DFT results

phonons alone in r2SCAN, at 300 K run on N2 O3 Zr8 (R-3m, #166), spin-orbit: if heavy finished: ρph(300 K) = 118.35 micro-ohm cm, electron λ_mfp (300 K, r2SCAN, any SOC correction applied) = 2.6 nm
the Boltzmann equation for a metal (on r2SCAN's electron-phonon coupling, with PBEsol's spin-orbit correction) run on Al2 Sb1 Te1 (P4/mmm, #123), spin-orbit: if heavy finished: ρph(300 K) = 12.03 micro-ohm cm, ρph(300 K) along the best-conducting direction (r2SCAN, SOC-corrected where applicable) = 11.44 micro-ohm cm, r2SCAN electrical resistivity anisotropy ratio (max/min, including any SOC correction) = 1.08, electron λ_mfp (300 K, r2SCAN, any SOC correction applied) = 14.4 nm, τ_Drude (300 K, r2SCAN, SOC-corrected where applicable) = 11.1 fs, 300 K resistivity of 8-nm-wide square nanowires from r2SCAN, corrected for spin-orbit interaction where applicable = 19.6 micro-ohm cm